Calculations on tetragonal Fe3Ni4 in I4/mmm with DFT (r2SCAN) yield an energy above the convex hull of 84 meV per atom, a cohesive energy Ec of 4.69 eV/atom, a density of states at the Fermi level of 0.75 per eV per atom, a γ_band of 12.32 mJ/(mol K²) and a theoretical density of 8.53 g/cm^3.
With r2SCAN+rVV10, we obtain for monoclinic La6As2SeS3 in C2/m an energy above the convex hull of 7 meV per atom, a cohesive energy Ec of 5.86 eV/atom, a density of states at the Fermi level of 0.41 per eV per atom, a γ_band of 11.5 mJ/(mol K²) and a theoretical density of 5.92 g/cm^3.
With DFT (r2SCAN), we obtain for BaPtSi2 in Pmmn an energy above the convex hull of 22 meV per atom, a cohesive energy Ec of 5.06 eV/atom, a density of states at the Fermi level of 0.36 per eV per atom, a γ_band of 3.44 mJ/(mol K²), a theoretical density of 7.15 g/cm^3 and a formation energy with SOC of -0.792 eV/atom.
Calculations on monoclinic Ba8ZnGe2 in C2/m with DFT (r2SCAN) yield an energy above the convex hull of 57 meV per atom, a cohesive energy Ec of 2.65 eV/atom, a density of states at the Fermi level of 0.36 per eV per atom, a γ_band of 9.3 mJ/(mol K²) and a theoretical density of 4.58 g/cm^3.
With DFT (r2SCAN), we obtain for monoclinic Ba2PdSn2 in C2/m an energy above the convex hull of 81 meV per atom, a cohesive energy Ec of 3.70 eV/atom, a density of states at the Fermi level of 0.35 per eV per atom, a γ_band of 4.15 mJ/(mol K²), a theoretical density of 6.22 g/cm^3 and a formation energy with SOC of -0.756 eV/atom.
With r2SCAN+U, we obtain for CuIr2O6 in P42/mnm an energy above the convex hull of 0.0 meV per atom, a density of states at the Fermi level of 0.36 per eV per atom, a γ_band of 7.56 mJ/(mol K²), a theoretical density of 9.67 g/cm^3 and a formation energy with SOC of -0.928 eV/atom.
With DFT (r2SCAN), we obtain for monoclinic Ag4Br3F2 in C2/c an energy above the convex hull of 38 meV per atom, a cohesive energy Ec of 2.63 eV/atom, a density of states at the Fermi level of 0.36 per eV per atom, a γ_band of 7.56 mJ/(mol K²) and a theoretical density of 5.80 g/cm^3.
Calculations on monoclinic La2RhAgZn in P21/m with DFT (r2SCAN) yield an energy above the convex hull of 34 meV per atom, a cohesive energy Ec of 4.04 eV/atom, a density of states at the Fermi level of 0.58 per eV per atom, a γ_band of 6.80 mJ/(mol K²) and a theoretical density of 7.50 g/cm^3.
With DFT (r2SCAN), we obtain for CeNi5In in P63/mmc an energy above the convex hull of 0.0 meV per atom, a cohesive energy Ec of 4.54 eV/atom, a density of states at the Fermi level of 0.93 per eV per atom, a γ_band of 15.40 mJ/(mol K²) and a theoretical density of 9.12 g/cm^3.
Calculations on orthorhombic Ti5C4O in Immm with DFT (r2SCAN) yield an energy above the convex hull of 9 meV per atom, a cohesive energy Ec of 7.07 eV/atom, a density of states at the Fermi level of 0.26 per eV per atom, a γ_band of 6.1 mJ/(mol K²) and a theoretical density of 5.01 g/cm^3.
Calculations on orthorhombic Hf3ZrGa2 in Fmm2 with DFT (r2SCAN) yield an energy above the convex hull of 4 meV per atom, a cohesive energy Ec of 5.56 eV/atom, a density of states at the Fermi level of 0.84 per eV per atom, a γ_band of 11.88 mJ/(mol K²), a theoretical density of 10.73 g/cm^3 and a formation energy with SOC of -0.480 eV/atom.
Calculations on monoclinic Li3NpGe2Se6 in C2/m with DFT (r2SCAN) yield an energy above the convex hull of 91 meV per atom, a cohesive energy Ec of 3.67 eV/atom, a density of states at the Fermi level of 0.30 per eV per atom, a γ_band of 8.5 mJ/(mol K²), a theoretical density of 5.57 g/cm^3 and a formation energy with SOC of -0.996 eV/atom.
Calculations on W2Ir3Zn in P4/mmm with DFT (r2SCAN) yield an energy above the convex hull of 3 meV per atom, a cohesive energy Ec of 6.78 eV/atom, a density of states at the Fermi level of 0.42 per eV per atom, a γ_band of 5.88 mJ/(mol K²), a theoretical density of 19.29 g/cm^3 and a formation energy with SOC of -0.306 eV/atom.
Calculations on triclinic Ba3OsO6 in P-1 with DFT (r2SCAN) yield an energy above the convex hull of 26 meV per atom, a cohesive energy Ec of 5.49 eV/atom, a density of states at the Fermi level of 0.25 per eV per atom, a γ_band of 5.9 mJ/(mol K²), a theoretical density of 6.91 g/cm^3 and a formation energy with SOC of -2.371 eV/atom.
With DFT (r2SCAN), we obtain for monoclinic Sr3Ni2As4 in C2/m an energy above the convex hull of 64 meV per atom, a cohesive energy Ec of 3.82 eV/atom, a density of states at the Fermi level of 0.43 per eV per atom, a γ_band of 9.09 mJ/(mol K²) and a theoretical density of 5.56 g/cm^3.
Calculations on CrRhAl5 in P4/mmm with DFT (r2SCAN) yield an energy above the convex hull of 66 meV per atom, a cohesive energy Ec of 4.28 eV/atom, a density of states at the Fermi level of 0.34 per eV per atom, a γ_band of 5.60 mJ/(mol K²) and a theoretical density of 4.38 g/cm^3.
With DFT (r2SCAN), we obtain for BaSrRu2Ge2 in P4mm an energy above the convex hull of 10 meV per atom, a cohesive energy Ec of 4.54 eV/atom, a density of states at the Fermi level of 0.38 per eV per atom, a γ_band of 5.28 mJ/(mol K²) and a theoretical density of 6.32 g/cm^3.
Calculations on tetragonal LaMg2Ag4 in I4/mmm with DFT (r2SCAN) yield an energy above the convex hull of 0.0 meV per atom, a cohesive energy Ec of 2.96 eV/atom, a density of states at the Fermi level of 0.55 per eV per atom, a γ_band of 9.03 mJ/(mol K²) and a theoretical density of 7.05 g/cm^3.
With DFT (r2SCAN), we obtain for orthorhombic V5Co in Cmmm an energy above the convex hull of 30 meV per atom, a cohesive energy Ec of 4.76 eV/atom, a density of states at the Fermi level of 0.94 per eV per atom, a γ_band of 13.26 mJ/(mol K²) and a theoretical density of 6.84 g/cm^3.
With DFT (r2SCAN), we obtain for orthorhombic Sc2NbRh5 in Pbam an energy above the convex hull of 70 meV per atom, a cohesive energy Ec of 5.97 eV/atom, a density of states at the Fermi level of 0.53 per eV per atom, a γ_band of 10.08 mJ/(mol K²) and a theoretical density of 9.28 g/cm^3.
With r2SCAN+rVV10, we obtain for CoCrTe2 in P21/c an energy above the convex hull of 135 meV per atom, a cohesive energy Ec of 3.62 eV/atom, a density of states at the Fermi level of 0.14 per eV per atom, a γ_band of 1.36 mJ/(mol K²), a theoretical density of 6.37 g/cm^3 and a formation energy with SOC of -0.178 eV/atom.
With r2SCAN+U, we obtain for trigonal MnRhTeO6 in P-31c an energy above the convex hull of 33 meV per atom, a density of states at the Fermi level of 0.34 per eV per atom, a γ_band of 7.20 mJ/(mol K²), a theoretical density of 6.21 g/cm^3 and a formation energy with SOC of -1.337 eV/atom.
With DFT (r2SCAN), we obtain for Ca8Pd2Au in Cm an energy above the convex hull of 75 meV per atom, a cohesive energy Ec of 2.99 eV/atom, a density of states at the Fermi level of 0.63 per eV per atom, a γ_band of 16.3 mJ/(mol K²), a theoretical density of 3.50 g/cm^3 and a formation energy with SOC of -0.417 eV/atom.
With DFT (r2SCAN), we obtain for trigonal Ba3Mg2Ag2Au4 in P-3m1 an energy above the convex hull of 56 meV per atom, a cohesive energy Ec of 3.19 eV/atom, a density of states at the Fermi level of 0.32 per eV per atom, a γ_band of 8.2 mJ/(mol K²), a theoretical density of 7.68 g/cm^3 and a formation energy with SOC of -0.554 eV/atom.
Calculations on Remeika phase Y3Co4Ge13 with DFT (r2SCAN) yield an energy above the convex hull of 74 meV per atom, a cohesive energy Ec of 4.40 eV/atom, a density of states at the Fermi level of 0.29 per eV per atom, a γ_band of 13.8 mJ/(mol K²) and a theoretical density of 7.23 g/cm^3.
Calculations on tetragonal Ta5RuPt4 in P4/mmm with DFT (r2SCAN) yield an energy above the convex hull of 51 meV per atom, a cohesive energy Ec of 7.47 eV/atom, a density of states at the Fermi level of 0.66 per eV per atom, a γ_band of 15.7 mJ/(mol K²), a theoretical density of 18.46 g/cm^3 and a formation energy with SOC of -0.585 eV/atom.
With DFT (r2SCAN), we obtain for Sc2Pd9Au in P4/mmm an energy above the convex hull of 18 meV per atom, a cohesive energy Ec of 4.64 eV/atom, a density of states at the Fermi level of 0.87 per eV per atom, a γ_band of 24.7 mJ/(mol K²), a theoretical density of 11 g/cm^3 and a formation energy with SOC of -0.603 eV/atom.
With DFT (r2SCAN), we obtain for Cu2AgSn in Fm-3m an energy above the convex hull of 100 meV per atom, a cohesive energy Ec of 3.38 eV/atom, a density of states at the Fermi level of 0.21 per eV per atom, a γ_band of 2.00 mJ/(mol K²), a theoretical density of 9.39 g/cm^3 and a formation energy with SOC of 0.102 eV/atom.
Calculations on tetragonal Ti10NiSb5 in I422 with DFT (r2SCAN) yield an energy above the convex hull of 0.0 meV per atom, a cohesive energy Ec of 4.58 eV/atom, a density of states at the Fermi level of 0.69 per eV per atom, a γ_band of 25.9 mJ/(mol K²), a theoretical density of 6.70 g/cm^3 and a formation energy with SOC of -0.567 eV/atom.
With DFT (r2SCAN), we obtain for La2MnRh3Ge4 in P-4m2 an energy above the convex hull of 4 meV per atom, a cohesive energy Ec of 5.18 eV/atom, a density of states at the Fermi level of 0.49 per eV per atom, a γ_band of 11.7 mJ/(mol K²) and a theoretical density of 8.23 g/cm^3.
Calculations on monoclinic PdAu4Sn in C2/m with DFT (r2SCAN) yield an energy above the convex hull of 70 meV per atom, a cohesive energy Ec of 3.61 eV/atom, a density of states at the Fermi level of 0.32 per eV per atom, a γ_band of 4.56 mJ/(mol K²), a theoretical density of 15.71 g/cm^3 and a formation energy with SOC of -0.095 eV/atom.
Calculations on tetragonal Nb5Rh4Pd in P4/mmm with DFT (r2SCAN) yield an energy above the convex hull of 13 meV per atom, a cohesive energy Ec of 6.23 eV/atom, a density of states at the Fermi level of 0.80 per eV per atom, a γ_band of 18.8 mJ/(mol K²) and a theoretical density of 10.37 g/cm^3.